DFT results

When BaAlSi2 in Pnma is calculated with r2SCAN, the ΔE_hull is 59 meV per atom, the cohesive energy is 4.08 eV atom⁻¹, the density of states at the Fermi level is 0.19 per eV per atom, the γ_bare is 1.80 mJ/(mol K²) and the theoretical density is 3.83 g/cm^3.
We ran PBEsol+DMFT on trigonal Al₅CuAgRh in P3m1 and found that its Sommerfeld coefficient γ is 5.968 mJ/(mol K²).
We ran PBEsol on monoclinic Al₂GaScN₄ in P2/m and found that its lowest zone-centre optic mode frequency (negative when imaginary) is 152.2 cm⁻¹, its average ε∞ is 7.397, its average linear thermal expansion coefficient at 300 K is 8.661 10⁻⁶/K, its Grüneisen parameter at 300 K is 1.919, its isobaric heat capacity at 300 K is 146.56 J/(mol K) and its entropy at 298.15 K is 115.28 J/(mol K).
We ran r2SCAN on orthorhombic RhMnAs₂ in Pmn2₁ and found that its ΔE_hull is 56 meV per atom, its cohesive energy is 4.06 eV atom⁻¹, its density of states at the Fermi level is 0.38 per eV per atom, its γ_bare is 3.64 mJ/(mol K²) and its theoretical density is 7.87 g/cm^3.
We ran PBEsol+DMFT on CaLaRu2Sn2 in P4mm and found that its Sommerfeld coefficient γ is 9.438 mJ/(mol K²).
When BaAg2BiF8 in Pmn21 is calculated with r2SCAN, the ΔE_hull is 56 meV per atom, the cohesive energy is 3.84 eV atom⁻¹, the density of states at the Fermi level is 0.59 per eV per atom, the γ_bare is 16.7 mJ/(mol K²), the theoretical density is 6.13 g/cm^3 and the energy of formation including the spin-orbit interaction is -2.363 eV atom⁻¹.
When amorphous Ti₀.₅₉Ta₀.₃₃Ni₀.₀₈ is calculated with r2SCAN (remark: a learned potential made the glass; some cells are partly ordered), the density of states at the Fermi level is 1.1 per eV per atom and the Sommerfeld constant from the bare density of states is 3.0 ×10⁻⁴ k_B/K per atom.
We ran r2SCAN on tetragonal Ga₂Fe₆N in P4/mmm and found that its ΔE_hull is 99 meV per atom, its cohesive energy is 4.38 eV atom⁻¹, its density of states at the Fermi level is 0.33 per eV per atom, its γ_bare is 7.11 mJ/(mol K²) and its theoretical density is 7.80 g/cm^3.
We ran r2SCAN on orthorhombic YLa₃Ge₂C in Immm and found that its ΔE_hull is 74 meV per atom, its cohesive energy is 5.18 eV atom⁻¹, its density of states at the Fermi level is 0.16 per eV per atom, its γ_bare is 2.59 mJ/(mol K²) and its theoretical density is 5.71 g/cm^3.
We ran r2SCAN on tetragonal AgMgLaSi₂ in I-4m2 and found that its ΔE_hull is 18 meV per atom, its cohesive energy is 4.08 eV atom⁻¹, its density of states at the Fermi level is 0.41 per eV per atom, its γ_bare is 4.80 mJ/(mol K²) and its theoretical density is 5.32 g/cm^3.
We ran r2SCAN on ZrFe5P3 in Pnma and found that its ΔE_hull is 15 meV per atom, its cohesive energy is 4.94 eV atom⁻¹, its density of states at the Fermi level is 0.41 per eV per atom, its γ_bare is 8.73 mJ/(mol K²) and its theoretical density is 7.04 g/cm^3.
When tetragonal ZnRh₃Ti₂ in P4/mmm is calculated with r2SCAN, the ΔE_hull is 35 meV per atom, the cohesive energy is 5.33 eV atom⁻¹, the density of states at the Fermi level is 0.57 per eV per atom, the γ_bare is 8.04 mJ/(mol K²) and the theoretical density is 9.11 g/cm^3.
When orthorhombic Sn₄Ni₄Sr₃ in Immm is calculated with r2SCAN, the ΔE_hull is 92 meV per atom, the cohesive energy is 3.76 eV atom⁻¹, the density of states at the Fermi level is 0.66 per eV per atom, the γ_bare is 17.2 mJ/(mol K²), the theoretical density is 6.21 g/cm^3 and the energy of formation including the spin-orbit interaction is -0.392 eV atom⁻¹.
When triclinic Ni₄CuO₅ in P-1 is calculated with harmonic phonons (r2SCAN+U, with PBEsol+U's Born charges), the ratio of upper to lower edge of the lowest phonon band gap (r2SCAN+U, 1 if no gap) is 1, the E_ZPE (r²SCAN+U) is 58.7 meV per atom, the vibrational contribution to the entropy at T = 298 K from r2SCAN with a Hubbard U correction is 194 J/(mol K), the harmonic isochoric heat capacity at 298 K from r2SCAN with a Hubbard U correction is 203 J/(mol K) and the CV/V (r2SCAN+U, harmonic, T = 298 K) is 3.66 MJ/(m³·K).
When tetragonal Rh₆CoFe in P4/mmm is calculated with r2SCAN, the ΔE_hull is 29 meV per atom, the cohesive energy is 5.30 eV atom⁻¹, the density of states at the Fermi level is 0.82 per eV per atom, the γ_bare is 15.44 mJ/(mol K²) and the theoretical density is 11.35 g/cm^3.
When pyrite-type SnO₂ is calculated with harmonic phonons in HSE06 (as a correction to r2SCAN's), the phonon entropy at 298 K calculated with the HSE06 hybrid functional is 51.9 J/(mol K), the isochoric phonon heat capacity at 298 K (harmonic, HSE06 hybrid functional) is 54.9 J/(mol K), the first phononic band gap edge ratio ω_top/ω_bottom from HSE06 (1 when there is no gap) is 1.18, the HSE06 highest zone-center phonon frequency without the non-analytical correction is 670 cm⁻¹, the wavenumber of the largest imaginary mode at the HSE06 level (written as negative, 0 if absent) is 0 cm⁻¹ and the lowest HSE06 optical phonon frequency at Γ (negative if imaginary) is 115 cm⁻¹. Experiment gives SnO2 (cassiterite, P42/mnm) a heat capacity of 52.8 J/(mol K). Experiment gives SnO2 (rutile, P42/mnm) a highest zone-centre phonon of 776 cm⁻¹ (single crystal, B2g, Raman). Experiment gives SnO2 (tetragonal, P42/mnm) a standard entropy of 49 J/(mol K) (298.15 K).
When triclinic C₁₀H₁₂CdN₄O₄ in P-1 is calculated with r2SCAN+rVV10, the vibrational contribution to the entropy at 50 K is 43 J/(mol K), the vibrational contribution to the entropy at 100 K is 124 J/(mol K), the vibrational contribution to the entropy at 200 K is 254 J/(mol K), the vibrational contribution to the entropy at 298 K is 363 J/(mol K), the vibrational contribution to the entropy at 600 K is 639 J/(mol K) and the vibrational contribution to the entropy at 1000 K is 924 J/(mol K).
When ScZr4S8 in R-3m is calculated with r2SCAN, the ΔE_hull is 6 meV per atom, the cohesive energy is 5.79 eV atom⁻¹, the density of states at the Fermi level is 0.34 per eV per atom, the γ_bare is 10.3 mJ/(mol K²) and the theoretical density is 3.99 g/cm^3.
We ran PBEsol on cubic AuSbSn in F-43m and found that its lowest zone-centre optic mode frequency (negative when imaginary) is 92.96 cm⁻¹, its average linear thermal expansion coefficient at 300 K is 15.31 10⁻⁶/K, its Grüneisen parameter at 300 K is 2.242, its isobaric heat capacity at 300 K is 76.74 J/(mol K) and its entropy at 298.15 K is 150.36 J/(mol K).
We ran r2SCAN on orthorhombic AlAg₂La₆ in Immm and found that its ΔE_hull is 54 meV per atom, its cohesive energy is 3.84 eV atom⁻¹, its density of states at the Fermi level is 1.22 per eV per atom, its γ_bare is 25.92 mJ/(mol K²) and its theoretical density is 6.29 g/cm^3.
When amorphous As16Ga10Te74 is calculated with r2SCAN+rVV10 (remark: a learned potential made the glass), the S_vib(300 K) is 5.79 k_B per atom and the energy of zero-point motion is 19.4 meV per atom.
We ran r2SCAN on tetragonal Pd₄Li₃As in I4/mmm and found that its ΔE_hull is 38 meV per atom, its cohesive energy is 3.50 eV atom⁻¹, its density of states at the Fermi level is 0.32 per eV per atom, its γ_bare is 6.00 mJ/(mol K²) and its theoretical density is 8.09 g/cm^3.
When rhombohedral RhV₂C in R3m is calculated with r2SCAN, the ΔE_hull is 28 meV per atom, the cohesive energy is 6.13 eV atom⁻¹, the density of states at the Fermi level is 0.66 per eV per atom, the γ_bare is 6.20 mJ/(mol K²) and the theoretical density is 7.92 g/cm^3.
When monoclinic IrAg₂SrCl₈ in P2/m is calculated with r2SCAN+rVV10, the ΔE_hull is 41 meV per atom, the cohesive energy is 3.42 eV atom⁻¹, the density of states at the Fermi level is 0.35 per eV per atom, the γ_bare is 10.1 mJ/(mol K²), the theoretical density is 4.49 g/cm^3 and the energy of formation including the spin-orbit interaction is -1.227 eV atom⁻¹.
When monoclinic InPd₈P₂ in C2/m is calculated with r2SCAN, the ΔE_hull is 42 meV per atom, the cohesive energy is 4.34 eV atom⁻¹, the density of states at the Fermi level is 0.33 per eV per atom, the γ_bare is 8.7 mJ/(mol K²) and the theoretical density is 10.13 g/cm^3.
When orthorhombic Rh₂FeScSb₂ in Pmn2₁ is calculated with r2SCAN, the ΔE_hull is 48 meV per atom, the cohesive energy is 4.77 eV atom⁻¹, the density of states at the Fermi level is 0.32 per eV per atom, the γ_bare is 4.56 mJ/(mol K²), the theoretical density is 7.85 g/cm^3 and the energy of formation including the spin-orbit interaction is -0.651 eV atom⁻¹.
We ran r2SCAN+U+rVV10 on trigonal Sn₂NiF₆ in P-3 and found that its Cv (T = 50 K) is 54.9 J/(mol K), its Cv (T = 100 K) is 115.2 J/(mol K), its Cv (T = 200 K) is 179.1 J/(mol K), its Cv (T = 298 K) is 201.6 J/(mol K), its Cv (T = 600 K) is 218.7 J/(mol K) and its Cv (T = 1000 K) is 222.3 J/(mol K).
We ran r2SCAN on cubic InCuNiTi in F-43m and found that its ΔE_hull is 12 meV per atom, its cohesive energy is 4.19 eV atom⁻¹, its density of states at the Fermi level is 0.46 per eV per atom, its γ_bare is 4.32 mJ/(mol K²) and its theoretical density is 8.23 g/cm^3.
When orthorhombic CsP₇ in Pbcm is calculated with r2SCAN+rVV10, the vibrational contribution to the entropy at 50 K is 40.8 J/(mol K), the vibrational contribution to the entropy at 100 K is 89.6 J/(mol K), the vibrational contribution to the entropy at 200 K is 172.0 J/(mol K), the vibrational contribution to the entropy at 298 K is 235.2 J/(mol K), the vibrational contribution to the entropy at 600 K is 363.2 J/(mol K) and the vibrational contribution to the entropy at 1000 K is 462.4 J/(mol K).
When hexagonal SnMgNa₂ in P6₃/mmc is calculated with r2SCAN, the Cv (T = 50 K) is 37.6 J/(mol K), the Cv (T = 100 K) is 71.6 J/(mol K), the Cv (T = 200 K) is 90.8 J/(mol K), the Cv (T = 298 K) is 95.6 J/(mol K), the Cv (T = 600 K) is 98.8 J/(mol K) and the Cv (T = 1000 K) is 99.2 J/(mol K).
We ran r2SCAN on tetragonal Ga₄AgNi₃La₂ in P-4m2 and found that its ΔE_hull is 55 meV per atom, its cohesive energy is 4.11 eV atom⁻¹, its density of states at the Fermi level is 0.73 per eV per atom, its γ_bare is 17.2 mJ/(mol K²) and its theoretical density is 7.65 g/cm^3.
We ran r2SCAN on cubic Zn₂RhMn in Fm-3m and found that its ΔE_hull is 0.0 meV per atom, its cohesive energy is 3.27 eV atom⁻¹, its density of states at the Fermi level is 0.28 per eV per atom, its γ_bare is 2.64 mJ/(mol K²) and its theoretical density is 8.80 g/cm^3.